Simulation summary

r²SCAN gives SrScRhS₄ [P2₁/m] a calculated VBM–CBM gap of 1.5 eV.
r²SCAN gives Ta₃V₂B₆ [Cmmm] a mean atoms-in-molecules (AIM) basin volume for Ta of 12.1 Å3, a mean atoms-in-molecules (AIM) basin volume for V of 9.3 Å3 and a mean atoms-in-molecules (AIM) basin volume for B of 9.0 Å3.